When GdCu2O4 (space group C2/c) is calculated with r²SCAN, the formation energy relative to the convex hull is 0.0 meV per atom, the cohesive energy of the solid is 5.17 eV/atom and the density is 7.43 g/cc.
As measured, NaSbO3 (brizziite, R-3) has a density of 4.95 g/cm³ (calculated from X-ray cell). We ran r²SCAN on pyrochlore NaSbO₃ and found that its formation energy relative to the convex hull is 40 meV per atom, its cohesive energy of the solid is 4.18 eV/atom, its density is 4.74 g/cc and its formation energy with SOC is -1.740 eV/atom.
When elpasolite Cs₂NaCeF₆ is calculated with r²SCAN+U, the formation energy relative to the convex hull is 3 meV per atom and the density is 4.62 g/cc.
We ran r²SCAN on Na₉ScMo₆O₂₄ (space group R3̄) and found that its formation energy relative to the convex hull is 15 meV per atom, its cohesive energy of the solid is 5.21 eV/atom and its density is 3.27 g/cc.
We ran r²SCAN+rVV10 on RbMnAlTe₃ (space group Cmcm) and found that its formation energy relative to the convex hull is 43 meV per atom, its cohesive energy of the solid is 3.38 eV/atom, its density is 4.69 g/cc and its formation energy with SOC is -0.782 eV/atom.
We ran r²SCAN on Ag2CdSiO4 (space group I-4) and found that its formation energy relative to the convex hull is 73 meV per atom, its cohesive energy of the solid is 4.32 eV/atom and its density is 6.56 g/cc.
We ran r²SCAN+rVV10 on Rb3PaNp3S8 (space group R-3m) and found that its formation energy relative to the convex hull is 12 meV per atom, its cohesive energy of the solid is 5.17 eV/atom, its density is 5.32 g/cc and its formation energy with SOC is -1.855 eV/atom.
When TaH6C2O2Br3 (space group P-1) is calculated with r²SCAN+rVV10, the formation energy relative to the convex hull is 109 meV per atom, the cohesive energy of the solid is 4.24 eV/atom, the density is 3.96 g/cc and the formation energy with SOC is -0.812 eV/atom.
When K₃CuMg₂F₉ (space group C2/m) is calculated with r²SCAN, the formation energy relative to the convex hull is 17 meV per atom, the cohesive energy of the solid is 4.35 eV/atom and the density is 3.47 g/cc.
We ran r²SCAN+rVV10 on C₁₀H₁₄ (space group P2₁/c) and found that its formation energy relative to the convex hull is 209 meV per atom, its cohesive energy of the solid is 4.55 eV/atom and its density is 1.08 g/cc.
When NaGaH₄ (space group Cmcm) is calculated with r²SCAN, the formation energy relative to the convex hull is 0.0 meV per atom, the cohesive energy of the solid is 2.37 eV/atom and the density is 2.06 g/cc.
When YWN₃ (space group C2/m) is calculated with r²SCAN, the formation energy relative to the convex hull is 75 meV per atom, the cohesive energy of the solid is 6.44 eV/atom, the density is 7.25 g/cc and the formation energy with SOC is -1.137 eV/atom.
When CuSc5Te8 (space group F-43m) is calculated with r²SCAN+rVV10, the formation energy relative to the convex hull is 70 meV per atom, the cohesive energy of the solid is 4.46 eV/atom, the density is 5.13 g/cc and the formation energy with SOC is -1.215 eV/atom.
When Fe₅O(PO₄)₃ (space group P2₁/m) is calculated with r²SCAN+U, the formation energy relative to the convex hull is 51 meV per atom and the density is 3.74 g/cc.
When Ra₃Y₂O₅Cl₂ (space group I4/mmm) is calculated with r²SCAN, the formation energy relative to the convex hull is 0.0 meV per atom, the cohesive energy of the solid is 5.71 eV/atom, the density is 6.57 g/cc and the formation energy with SOC is -3.255 eV/atom.
Experiment gives K2Ta2O3F6 (Pnma) a density of 4.79 g/cm³. We ran r²SCAN on K₂Ta₂O₃F₆ (space group Pnma) and found that its formation energy relative to the convex hull is 0.0 meV per atom, its cohesive energy of the solid is 5.78 eV/atom, its density is 4.87 g/cc and its formation energy with SOC is -3.366 eV/atom.
When CsWO₂F₃ (space group Imma) is calculated with r²SCAN, the formation energy relative to the convex hull is 4 meV per atom, the cohesive energy of the solid is 5.24 eV/atom, the density is 5.19 g/cc and the formation energy with SOC is -2.803 eV/atom.
When Sr₃PbH₂ (space group Cmcm) is calculated with r²SCAN+rVV10, the formation energy relative to the convex hull is 0.0 meV per atom, the cohesive energy of the solid is 2.97 eV/atom, the density is 4.84 g/cc and the formation energy with SOC is -0.708 eV/atom.
We ran r²SCAN on Ca5NbN5 (space group Pbcm) and found that its formation energy relative to the convex hull is 0.0 meV per atom, its cohesive energy of the solid is 4.98 eV/atom and its density is 3.38 g/cc.
We ran r²SCAN on M'-type YbTaO₄ and found that its formation energy relative to the convex hull is 0.0 meV per atom, its cohesive energy of the solid is 6.92 eV/atom, its density is 9.73 g/cc and its formation energy with SOC is -3.380 eV/atom.
When LaUO4 (space group R-3m) is calculated with r²SCAN+U, the formation energy relative to the convex hull is 0.0 meV per atom and the density is 8.69 g/cc.
When K₃La₂NdO₆ (space group C2/m) is calculated with r²SCAN (remark: 4f levels left out), the formation energy relative to the convex hull is 0.0 meV per atom and the density is 4.80 g/cc.
We ran r²SCAN on ZnSnP₂O₇ (space group P1̄) and found that its formation energy relative to the convex hull is 53 meV per atom, its cohesive energy of the solid is 4.92 eV/atom, its density is 4.34 g/cc and its formation energy with SOC is -2.068 eV/atom.
When Rb₂NiCrS₄ (space group Fddd) is calculated with r²SCAN+rVV10, the formation energy relative to the convex hull is 52 meV per atom, the cohesive energy of the solid is 3.84 eV/atom and the density is 3.45 g/cc.